Calculated properties

| Compound | Space group | System | Functional | Remark | Result |
|---|---|---|---|---|---|
| Ba3Sc4O9 | #166 | electron carriers | HSE06 + spin-orbit coupling | - | thermoelectric power (TEP) at 300 K with doping of 1e+18 per cubic centimetre -688 μV/K; thermoelectric power (TEP) at 300 K with doping of 1e+19 per cubic centimetre -490 μV/K; thermoelectric power (TEP) at 300 K with doping of 1e+20 per cubic centimetre -294 μV/K; thermoelectric power (TEP) at 300 K with doping of 1e+21 per cubic centimetre -113 μV/K |
| CuAl(SO4)2 | C2/m | holes | r2SCAN + spin-orbit coupling | The holes are so heavy that they may hop rather than move in bands, which the calculation assumes | thermoelectric power (TEP) at 300 K with doping of 1e+18 per cubic centimetre 804 μV/K; thermoelectric power (TEP) at 300 K with doping of 1e+19 per cubic centimetre 606 μV/K; thermoelectric power (TEP) at 300 K with doping of 1e+20 per cubic centimetre 407 μV/K; thermoelectric power (TEP) at 300 K with doping of 1e+21 per cubic centimetre 205 μV/K |
| ordered Mg0.5Zn0.5Se0.5S0.5 | #156 | holes | r2SCAN + spin-orbit coupling | - | thermoelectric power (TEP) at 300 K with doping of 1e+18 per cubic centimetre 475 μV/K; thermoelectric power (TEP) at 300 K with doping of 1e+19 per cubic centimetre 283 μV/K; thermoelectric power (TEP) at 300 K with doping of 1e+20 per cubic centimetre 126 μV/K; thermoelectric power (TEP) at 300 K with doping of 1e+21 per cubic centimetre 49 μV/K |
| Cu3VSeS3 | #160 | holes | HSE06 + spin-orbit coupling | - | thermoelectric power (TEP) at 300 K with doping of 1e+18 per cubic centimetre 501 μV/K; thermoelectric power (TEP) at 300 K with doping of 1e+19 per cubic centimetre 312 μV/K; thermoelectric power (TEP) at 300 K with doping of 1e+20 per cubic centimetre 166 μV/K; thermoelectric power (TEP) at 300 K with doping of 1e+21 per cubic centimetre 69 μV/K |
| Cu3TaSe2S2 | #35 | holes | HSE06 + spin-orbit coupling | - | thermoelectric power (TEP) at 300 K with doping of 1e+18 per cubic centimetre 460 μV/K; thermoelectric power (TEP) at 300 K with doping of 1e+19 per cubic centimetre 271 μV/K; thermoelectric power (TEP) at 300 K with doping of 1e+20 per cubic centimetre 143 μV/K; thermoelectric power (TEP) at 300 K with doping of 1e+21 per cubic centimetre 70 μV/K |
| Ba2GeTe2S2 | #11 | holes | HSE06 + spin-orbit coupling | - | thermoelectric power (TEP) at 300 K with doping of 1e+18 per cubic centimetre 423 μV/K; thermoelectric power (TEP) at 300 K with doping of 1e+19 per cubic centimetre 232 μV/K; thermoelectric power (TEP) at 300 K with doping of 1e+20 per cubic centimetre 85 μV/K; thermoelectric power (TEP) at 300 K with doping of 1e+21 per cubic centimetre 17 μV/K |
| indium(II) sulfide | #187 | holes | r2SCAN + spin-orbit coupling | - | thermoelectric power (TEP) at 300 K with doping of 1e+18 per cubic centimetre 464 μV/K; thermoelectric power (TEP) at 300 K with doping of 1e+19 per cubic centimetre 270 μV/K; thermoelectric power (TEP) at 300 K with doping of 1e+20 per cubic centimetre 103 μV/K |
| NaTbO2 | I41/amd | holes | r2SCAN + spin-orbit coupling | - | thermoelectric power (TEP) at 300 K with doping of 1e+18 per cubic centimetre 721 μV/K; thermoelectric power (TEP) at 300 K with doping of 1e+19 per cubic centimetre 523 μV/K; thermoelectric power (TEP) at 300 K with doping of 1e+20 per cubic centimetre 331 μV/K; thermoelectric power (TEP) at 300 K with doping of 1e+21 per cubic centimetre 158 μV/K |
| TiTa(PO4)3 | #161 | electron carriers | r2SCAN + spin-orbit coupling | The electrons are so heavy that they may hop rather than move in bands, which the calculation assumes | thermoelectric power (TEP) at 300 K with doping of 1e+18 per cubic centimetre -760 μV/K; thermoelectric power (TEP) at 300 K with doping of 1e+19 per cubic centimetre -562 μV/K; thermoelectric power (TEP) at 300 K with doping of 1e+20 per cubic centimetre -363 μV/K; thermoelectric power (TEP) at 300 K with doping of 1e+21 per cubic centimetre -161 μV/K |
| KPrPdO3 | C2/m | electrons | r2SCAN + spin-orbit coupling | The undoped crystal's own electrons and holes change the coefficient by 10 μV/K or more up to 10¹⁸ per cm³ at 600 K and up to 10¹⁹ at 900 K, and the second set's often at heavier doping and lower temperature too. Those values hang on the gap, and on giving electrons and holes the same relaxation time. r2SCAN usually makes a gap too narrow. In the DFT code and without spin-orbit coupling, HSE06 gives these bands a gap of 2.33 eV | thermoelectric power (TEP) at 300 K with doping of 1e+18 per cubic centimetre -605 μV/K; thermoelectric power (TEP) at 300 K with doping of 1e+19 per cubic centimetre -407 μV/K; thermoelectric power (TEP) at 300 K with doping of 1e+20 per cubic centimetre -214 μV/K; thermoelectric power (TEP) at 300 K with doping of 1e+21 per cubic centimetre -47 μV/K |
| Cd5ZnO6 | #12 | electron carriers | HSE06 + spin-orbit coupling | - | thermoelectric power (TEP) at 300 K with doping of 1e+18 per cubic centimetre -271 μV/K; thermoelectric power (TEP) at 300 K with doping of 1e+19 per cubic centimetre -105 μV/K; thermoelectric power (TEP) at 300 K with doping of 1e+20 per cubic centimetre -27 μV/K |
| AsO2 | Pnma | electrons | r2SCAN + spin-orbit coupling | - | thermoelectric power (TEP) at 300 K with doping of 1e+18 per cubic centimetre -586 μV/K; thermoelectric power (TEP) at 300 K with doping of 1e+19 per cubic centimetre -389 μV/K; thermoelectric power (TEP) at 300 K with doping of 1e+20 per cubic centimetre -200 μV/K; thermoelectric power (TEP) at 300 K with doping of 1e+21 per cubic centimetre -53 μV/K |
| Ba3Se2S | #164 | holes | HSE06 + spin-orbit coupling | - | thermoelectric power (TEP) at 300 K with doping of 1e+18 per cubic centimetre 528 μV/K; thermoelectric power (TEP) at 300 K with doping of 1e+19 per cubic centimetre 334 μV/K; thermoelectric power (TEP) at 300 K with doping of 1e+20 per cubic centimetre 162 μV/K; thermoelectric power (TEP) at 300 K with doping of 1e+21 per cubic centimetre 77 μV/K |
| Ag(C4H4N2)(NO2) | #15 | holes | r2SCAN + spin-orbit coupling | - | thermoelectric power (TEP) at 300 K with doping of 1e+18 per cubic centimetre 648 μV/K; thermoelectric power (TEP) at 300 K with doping of 1e+19 per cubic centimetre 450 μV/K; thermoelectric power (TEP) at 300 K with doping of 1e+20 per cubic centimetre 255 μV/K; thermoelectric power (TEP) at 300 K with doping of 1e+21 per cubic centimetre 82 μV/K |
| SrLa2Se4 | #122 | holes | r2SCAN + spin-orbit coupling | - | thermoelectric power (TEP) at 300 K with doping of 1e+18 per cubic centimetre 505 μV/K; thermoelectric power (TEP) at 300 K with doping of 1e+19 per cubic centimetre 311 μV/K; thermoelectric power (TEP) at 300 K with doping of 1e+20 per cubic centimetre 151 μV/K; thermoelectric power (TEP) at 300 K with doping of 1e+21 per cubic centimetre 73 μV/K |
| Cu2ZnGeSe4 | I-4 | electrons | HSE06 + spin-orbit coupling | - | thermoelectric power (TEP) at 300 K with doping of 1e+18 per cubic centimetre -228 μV/K; thermoelectric power (TEP) at 300 K with doping of 1e+19 per cubic centimetre -96 μV/K; thermoelectric power (TEP) at 300 K with doping of 1e+20 per cubic centimetre -65 μV/K |
| ScGaO3 | R-3 | electrons | HSE06 + spin-orbit coupling | - | thermoelectric power (TEP) at 300 K with doping of 1e+18 per cubic centimetre -762 μV/K; thermoelectric power (TEP) at 300 K with doping of 1e+19 per cubic centimetre -564 μV/K; thermoelectric power (TEP) at 300 K with doping of 1e+20 per cubic centimetre -367 μV/K; thermoelectric power (TEP) at 300 K with doping of 1e+21 per cubic centimetre -181 μV/K |
| TiSnF6 | #15 | electron carriers | HSE06 + spin-orbit coupling | The electrons are so heavy that they may hop rather than move in bands, which the calculation assumes | thermoelectric power (TEP) at 300 K with doping of 1e+18 per cubic centimetre -769 μV/K; thermoelectric power (TEP) at 300 K with doping of 1e+19 per cubic centimetre -571 μV/K; thermoelectric power (TEP) at 300 K with doping of 1e+20 per cubic centimetre -374 μV/K; thermoelectric power (TEP) at 300 K with doping of 1e+21 per cubic centimetre -186 μV/K |
| stannite copper zinc tin sulfide | - | electron carriers | r2SCAN + spin-orbit coupling | The undoped crystal's own electrons and holes change the coefficient by 10 μV/K or more up to 10¹⁸ per cm³ at 600 K and up to 10¹⁹ at 900 K, and the second set's often at heavier doping and lower temperature too. Those values hang on the gap, and on giving electrons and holes the same relaxation time. r2SCAN usually makes a gap too narrow. HSE06 gives these bands a gap of 1.16 eV | thermoelectric power (TEP) at 300 K with doping of 1e+18 per cubic centimetre -222 μV/K; thermoelectric power (TEP) at 300 K with doping of 1e+19 per cubic centimetre -83 μV/K; thermoelectric power (TEP) at 300 K with doping of 1e+20 per cubic centimetre -45 μV/K |
| ordered Cd0.5Zn0.5O | #31 | holes | HSE06 + spin-orbit coupling | - | thermoelectric power (TEP) at 300 K with doping of 1e+18 per cubic centimetre 657 μV/K; thermoelectric power (TEP) at 300 K with doping of 1e+19 per cubic centimetre 460 μV/K; thermoelectric power (TEP) at 300 K with doping of 1e+20 per cubic centimetre 270 μV/K; thermoelectric power (TEP) at 300 K with doping of 1e+21 per cubic centimetre 108 μV/K |
| wurtzite CdTe | P63mc | holes | HSE06 + spin-orbit coupling | - | thermoelectric power (TEP) at 300 K with doping of 1e+18 per cubic centimetre 454 μV/K; thermoelectric power (TEP) at 300 K with doping of 1e+19 per cubic centimetre 267 μV/K; thermoelectric power (TEP) at 300 K with doping of 1e+20 per cubic centimetre 112 μV/K; thermoelectric power (TEP) at 300 K with doping of 1e+21 per cubic centimetre 28 μV/K |
| olivine-type Mg2SnS4 | - | electron carriers | r2SCAN + spin-orbit coupling | - | thermoelectric power (TEP) at 300 K with doping of 1e+18 per cubic centimetre -567 μV/K; thermoelectric power (TEP) at 300 K with doping of 1e+19 per cubic centimetre -371 μV/K; thermoelectric power (TEP) at 300 K with doping of 1e+20 per cubic centimetre -191 μV/K; thermoelectric power (TEP) at 300 K with doping of 1e+21 per cubic centimetre -47 μV/K |
| GaNb3O9 | #26 | electron carriers | HSE06 + spin-orbit coupling | - | thermoelectric power (TEP) at 300 K with doping of 1e+18 per cubic centimetre -614 μV/K; thermoelectric power (TEP) at 300 K with doping of 1e+19 per cubic centimetre -416 μV/K; thermoelectric power (TEP) at 300 K with doping of 1e+20 per cubic centimetre -225 μV/K; thermoelectric power (TEP) at 300 K with doping of 1e+21 per cubic centimetre -79 μV/K |
| ordered In0.125Ga0.875Sb | #216 | holes | HSE06 + spin-orbit coupling | - | thermoelectric power (TEP) at 300 K with doping of 1e+18 per cubic centimetre 389 μV/K; thermoelectric power (TEP) at 300 K with doping of 1e+19 per cubic centimetre 201 μV/K; thermoelectric power (TEP) at 300 K with doping of 1e+20 per cubic centimetre 66 μV/K |